DFT-r2SCAN predicts that the silver cobalt telluride AgCo2Te4 [Fd-3m] has a reflectance at a wavelength of 450 nm of 43 %, a reflectance at a wavelength of 550 nm of 42 %, a reflectance at a wavelength of 633 nm of 47 % and a reflectance at a wavelength of 650 nm of 49 %. DFT-r2SCAN gives Mg2CdZnS4 [Cm] (at 3 GPa) a longest Mg bond length in the first coordination shell of 2.417 Å and a volume strain εV of -4.150 %. DFT-r2SCAN predicts that intermetallic Sc2Ni [Pnma] has an unscreened Drude plasma frequency ħω_p of 2.43 eV, a minimum unscreened plasma energy over polarizations of 1.76 eV, an energy of the lowest plasmon mode of 13.16 eV, a total solar absorptance of an opaque surface of 47 %, a VLT (10 nm film) of 27 % and a spectral width of the indefinite-permittivity range of 0.00 eV. r2SCAN+rVV10 predicts that the lanthanum hafnium arsenide La4HfAs5 [I4] has a L* of 67, an a* (CIELAB colour) of 0.00, a CIELAB b* of -1 and a CIE 1976 a,b chroma of 1. DFT-PBEsol predicts that B5P2AsBi2 [C2] has a transverse elastic wave velocity in the polycrystal of 3.976 km/s and a Debye temperature ΘD from the average sound velocity of 529.6 K. DFT-r2SCAN predicts that CeYS2F2 [P4mm] has a sulfur 3p occupation number per atom of 4.7, an occupied S 3p band center relative to the Fermi level of -3.27 eV, a fluorine 2p occupation number per atom of 5.5 and an occupied F 2p band center relative to the Fermi level of -7.16 eV. r2SCAN+rVV10 gives CsYGeS4 [P21/m] an atomic volume of 27.1 Å³/atom. DFT-r2SCAN predicts that intermetallic V4WIr5 [P4/mmm] has a DOS at the Fermi level (SOC included) of 0.85 per eV per atom and an atomisation energy per atom including spin-orbit effects of 6.31 eV per atom. DFT-r2SCAN predicts that LiPaNSe [R-3m] has an average Bader volume of Li of 3.5 Å^3, an average Bader volume of Pa of 19.3 Å^3, an average Bader volume of N of 13.5 Å^3 and an average Bader volume of Se of 35.1 Å^3. r2SCAN+U predicts that Ruddlesden–Popper Sr3V2O7 has a theoretical density of 5.24 g/cm3. DFT-r2SCAN gives MgLuNO [Pmma] a lowest Γ-point phonon frequency excluding acoustic modes (imaginary reported as negative) of 75.07 1/cm, a direction-averaged optical dielectric constant of 4.562 and a static refractive index n(0) averaged over directions of 2.136. HSE06+SOC gives Zr2SeS3 [Pmn21] an undoped Seebeck coefficient at 900 K in the density-of-states scattering model of 476 uV/K.